Simulation summary

B1 tantalum monocarbide by DFT (r2SCAN) -> volume of the unit cell (8 atoms) 89.04 Å³
NaTlO in Pmmn, #59 by r2SCAN+rVV10 -> volume of the unit cell 116.5 Å³, number of formula units Z 2
TiGa3N4 in Pm-3m by DFT (r2SCAN) -> volume of the unit cell 77.44 Å³, number of formula units Z 1, volume per atom 9.680 Å³
BeIn2P2S in P-6m2, #187 by PET-MAD-S 1.6+D3(BJ) (machine-learned potential) -> volume of the unit cell (6 atoms) 134.4 Å³
Rh2AuZn3 in Cmmm, #65 by BEEF-vdW -> volume of the unit cell (Z = 2) 177.2 Å³
Ag2CaSnSe4 in I-42m, #121 by r2SCAN+rVV10 -> volume of the unit cell (Z = 2) 459.4 Å³
barium silicofluoride in R-3m, #166 by DFT (PBE) -> volume of the unit cell (hexagonal axes, Z = 3) 329.3 Å³
TaNbO5 in Pmm2 by DFT (PBEsol) -> volume of the unit cell 193.7 Å³, number of formula units Z 2
KTlYInSe4 in P2/m by DFT (r2SCAN) -> volume of the unit cell (8 atoms) 227.7 Å³
Ni2Co2O5 in C2/m by r2SCAN+U -> volume of the unit cell (Z = 4) 358.2 Å³, volume per atom 9.950 Å³
Ni2Al3 in I4/mmm by AM05 -> volume of the unit cell (10 atoms) 124.7 Å³
zinc-blende mercuric telluride by vdW-DF3-opt2 -> volume of the unit cell (8 atoms) 287.5 Å³
NaLuS2 in R-3m by DFT (PBEsol) -> volume of the unit cell (hexagonal axes) 253.9 Å³, number of formula units Z 3
Lu5Cr2B2C5 in Cmmm, #65 by DFT (PBE) -> volume of the unit cell 380.8 Å³, number of atoms in the cell 28
Hg6SSe4Te in P3m1 by DFT (PBE) -> volume of the unit cell 372.5 Å³, number of formula units Z 1
TaNb5N6 in P-62m, #189 by PET-OMat-S (machine-learned potential) -> volume of the unit cell (12 atoms) 130.8 Å³, volume per atom 10.90 Å³
wolframite-type NiMoO4 in P2/c by DFT (r2SCAN) -> volume of the unit cell (Z = 2) 125.9 Å³, volume per atom 10.49 Å³
W in Im-3m by DFT (PBE) -> volume of the unit cell (2 atoms) 32.25 Å³
Ga2AlN3 in P3m1, #156 by DFT (LDA) -> volume of the unit cell (12 atoms) 129.4 Å³
Rb2Na4Ba6Sr3Te12 in P4/mmm, #123 by vdW-DF-cx -> volume of the unit cell (Z = 1) 1044 Å³
Li2ZnSnSe4 in I-4, #82 by DFT (PBE) -> volume of the unit cell (16 atoms) 408.4 Å³
SnSi7C8 in P3m1, #156 by DFT (r2SCAN) -> volume of the unit cell (16 atoms) 176.0 Å³
Pd2CuIn3 in P4/mmm, #123 by DFT (PBEsol) -> volume of the unit cell (Z = 1) 101.5 Å³
Ni2ZnSi in Fm-3m by DFT (r2SCAN) -> volume of the unit cell 177.9 Å³, number of formula units Z 4